formula & space group & case & theory & remark & magnetic moment [μB per atom] \\
\hline
Fe$_{7}$CaO$_{12}$ & Im$\bar{3}$, No. 204 & in the unit cell of CaZn$_{7}$O$_{12}$ & DFT-HSE06 & - & 1.4 \\
Co$_{6}$FeSi$_{3}$ & P2$_{1}$/m, No. 11 & - & DFT-r2SCAN & - & 1.0 \\
AlTi$_{3}$In$_{3}$As$_{7}$ & R3m, No. 160 & - & DFT-PBEsol & doubtful & 0.1 \\
SrLa2MnO6 & C2 & - & r2SCAN+U & - & 0.0 \\
Cu$_{2}$Mn$_{2}$N & P4/mmm, No. 123 & - & PBEsol+SOC & - & 1.2 \\
In$_{7}$ScN$_{8}$ & P3m1, No. 156 & - & r2SCAN+rVV10 & - & 0.0 \\
PuCsH$_{2}$F$_{6}$ & C2/c, No. 15 & - & DFT-r2SCAN & - & 0.0 \\
AlGa$_{4}$Fe & I4/mcm, No. 140 & +1% [110] uniaxial strain & DFT-r2SCAN & - & 0.3 \\